Computed values

DFT-r2SCAN run on AsNaTe2 (C2/c) finished: cell volume (Z = 4) = 506.1 Å³
GFN1-xTB (tight binding) run on AlAsIn2P2 (P3m1) finished: cell volume (Z = 1) = 147.2 Å³, volume per atom = 24.54 Å³
r²SCAN+rVV10 run on MoS2 (P63/mmc) finished: cell volume (Z = 2) = 118.1 Å³
DFT-r2SCAN run on N2NbV (Imm2) finished: cell volume = 78.16 Å³, number of formula units Z = 2
DFT-r2SCAN run on Al3AuIn2Sc3 (P-62m) finished: cell volume (9 atoms) = 178.5 Å³
DFT-r2SCAN run on Ca5Mo2N7 (P-1) finished: cell volume (Z = 2) = 438.5 Å³
HSE06+D3(BJ) run on Re3S5Se (P3m1) finished: cell volume = 153.8 Å³, number of formula units Z = 1
BLYP run on Al5As2GaN4 (P31m) finished: cell volume = 181.4 Å³, number of formula units Z = 1